DFT results

Crystal	Space group	Case	Method	Remark	Result
calcium silver bismuth sulfide (Ca<sub>2</sub>AgBiS<sub>4</sub>)	Fmm2	vacant Bi site, in the growth that favours it most	r2SCAN with HSE06 band edges	-	formation energy at the VBM for charge state +1 1.37 eV; formation energy at the VBM for charge state -2 1.78 eV; formation energy at the VBM for charge state -3 2.09 eV
GeSiS<sub>3</sub>	P2<sub>1</sub>/c	interstitial Si, in the growth that favours it most	r2SCAN+rVV10 with HSE06 band edges	-	formation energy at the VBM for charge state +4 0.72 eV; formation energy at the VBM for charge state +2 0.72 eV; formation energy at the VBM for charge state +1 2.12 eV; formation energy at the VBM for charge state 0 3.00 eV; formation energy at the VBM for charge state -1 4.99 eV
strontium zinc nitride (Sr<sub>2</sub>ZnN<sub>2</sub>)	I4/mmm	H in an interstitial position, in the growth that favours it most	r2SCAN with HSE06 band edges	further charges may be stable	formation energy at the VBM for charge state +1 -0.49 eV; formation energy at the VBM for charge state -1 2.31 eV
magnesium indium tin arsenide (MgIn<sub>2</sub>SnAs<sub>4</sub>)	I-42m	Sn-on-In antisite, in the growth that favours it most	r2SCAN+rVV10 with HSE06 band edges	-	formation energy at the VBM for charge state +1 -0.62 eV; formation energy at the VBM for charge state 0 0.29 eV
magnesium antimonide (Mg<sub>3</sub>Sb<sub>2</sub>)	P-3m1	C atom occupying a Sb lattice site, in the growth that favours it most	r2SCAN+rVV10 with HSE06 band edges	-	formation energy at the VBM for charge state 0 1.93 eV; formation energy at the VBM for charge state -1 1.94 eV
rock-salt LaP	Fm-3m	Si on P's site, in the growth that favours it most	r2SCAN+rVV10 with HSE06 band edges	-	formation energy at the VBM for charge state +3 2.03 eV; formation energy at the VBM for charge state +2 2.03 eV; formation energy at the VBM for charge state 0 1.06 eV; formation energy at the VBM for charge state -1 1.34 eV